Simulation summary

With r2SCAN meta-GGA, we obtain for MnCoIrSn in No. 216 a Mn 3d partial density of states at the Fermi level per eV per Mn atom of 0.24, a Co 3d partial density of states at the Fermi level per eV per Co atom of 0.23, an Ir 5d partial density of states at the Fermi level per eV per Ir atom of 0.34, a Sn 5s partial density of states at the Fermi level per eV per Sn atom of 0.022 and a Sn 5p partial density of states at the Fermi level per eV per Sn atom of 0.17.
With r2SCAN meta-GGA, we obtain for YCuSe2 in P2/m an elastic tensor component C$_{11}$ of 111 GPa, an elastic tensor component C$_{12}$ of 37.9 GPa, an elastic tensor component C$_{13}$ of 31.8 GPa, an elastic tensor component C$_{22}$ of 122 GPa, an elastic tensor component C$_{23}$ of 31.6 GPa and an elastic tensor component C$_{33}$ of 104 GPa.
With r2SCAN+rVV10, we obtain for BaMgSb$_{2}$ in No. 139 a Fermi-level DOS including spin-orbit effects of 0.18 per eV per atom.
Calculations on Al4As2S3 in Cmc21 with r2SCAN+rVV10 yield a rigidity modulus of 29 GPa and an elastic modulus of 72 GPa.
With r2SCAN meta-GGA, we obtain for Cd$_{5}$ZnS$_{2}$Te$_{4}$ in No. 156 a length of lattice vector a of 4.421 Å, a c-axis length of 21.73 Å, a volumetric mass density of 5.428 g/cm3 and a mean nearest-neighbor separation of 2.637 Å.
Calculations on MgMn$_{2}$(PO$_{4}$)$_{2}$ in No. 14 with r2SCAN+U yield a volume per atom of 11.9 Å³/atom.
Calculations on SrBi$_{3}$ in No. 71 with r2SCAN+rVV10 yield a V$_{zz}$(Sr) of 1.94 ×10²¹ V/m², an asymmetry parameter of the electric field gradient at Sr of 0.82, a modulus of the strontium nuclear quadrupole coupling e²Qq/h of 14.3 MHz and a highest ν$_{NQR}$(Sr) of 2.25 MHz.
Calculations on Ca2Pt6Si3 in P-62m with r2SCAN meta-GGA yield a bare Drude plasma energy of 3.40 eV, a lowest of the three principal unscreened plasma energies of 2.90 eV, a lowest bulk plasmon energy of 13.09 eV, a plasmonic quality factor −ε$_{1}$/ε$_{2}$ at 633 nm of 0.05, an α$_{s}$ (opaque sample) of 44 % and a daylight transmittance of a 10 nm film of 27 %.